Task: estimate the HSE06 result for a thin (10-10)-oriented layer of RuZn2Si (film thickness ~10 Å, plane indexed on the ordered lattice).
Answer: calculated band gap 0.0 eV

Q: What does r²SCAN give for Li2PdPtH6 [No. 148]?
A: The Pd 4d partial density of states at the Fermi level per eV per Pd atom is 0.29, the Pt 5d partial density of states at the Fermi level per eV per Pt atom is 0.14 and the H 1s partial density of states at the Fermi level per eV per H atom is 0.074.

Q: What does r²SCAN give for Ca2AgP [P21/m]?
A: The E above hull is 105 meV atom⁻¹, the cohesive energy (E_coh) is 3.44 eV/atom and the mass density is 3.79 g/cc.

Task: estimate the r²SCAN result for the O 1s core level of Bi2MoO6 [No. 29] (reference: IrO2, in space group 136).
Answer: binding energy EB (E_VBM = 0) 528.14 eV, core-level shift -1.86 eV, initial-state contribution to the core-level shift -2.69 eV and screening contribution to the core-level shift 0.83 eV

Q: What does r²SCAN give for CoPd4Ag [No. 123]?
A: The d ln M/d ln V is -0.47 and the bulk modulus under hydrostatic loading is 155 GPa.

Q: What does r²SCAN give for ScNi4Au [No. 216]?
A: The √⟨u²⟩ per Cartesian component for Sc at 0 K is 0.044 Å, the √⟨u²⟩ per Cartesian component for Ni at 0 K is 0.041 Å and the √⟨u²⟩ per Cartesian component for Au at 0 K is 0.032 Å.

Q: What does PET-OMAD-S (machine-learned potential) give for SnGe6C [No. 160]?
A: The volume per atom is 21 Å3/atom.

Task: estimate the r2SCANh result for a B atom occupying a Ge lattice site (4-fold site) in titanite-type CaGe2O5 [No. 15] (site fraction 1/8) (remark: doubtful: the cell isn't fully relaxed).
Answer: calculated width of the largest electronic gap close to EF 3.257 eV, calculated HOMO-LUMO energy gap ΔEHL 1.232 eV, cell spin magnetic moment 1 μB and highest spin magnetic moment among all atomic sites 0.519 μB

Task: estimate the r²SCAN result for Ni2PdCuN [No. 123] (remark: metallic, and in good metals electrons carry most of the heat).
Answer: Pugh's ductility index (B/G) 2.97, longitudinal speed of sound 5.73 km s⁻¹, vt 2.76 km s⁻¹, average elastic wave velocity vm 3.11 km s⁻¹, TD 417 K and minimum lattice thermal conductivity 1.3 W/(m K)

Task: estimate the r²SCAN result for Y3Mg3N [Fd-3m].
Answer: Y 4d electron count per atom (filled states) 2.1, EF-referenced center of mass of the occupied Y 4d partial DOS -1.52 eV, N 2p electron count per atom (filled states) 4.2 and EF-referenced center of mass of the occupied N 2p partial DOS -3.17 eV

Q: What does PBEsol give for a (11-20)-oriented Co2Pt2Ni3 surface [No. 166] (5.2 Å thick layer)?
A: The electronic density of states near the Fermi level (within about 0.2 eV) is 1.522 states/eV per atom, the spin polarization around the Fermi energy is -74.02 % and the highest spin magnetic moment among all atomic sites is 1.992 μB.

Task: estimate the r2SCAN+rVV10 result for FrAl(NH2)4 [P4/n].
Answer: splitting of the top two valence bands 0.00 eV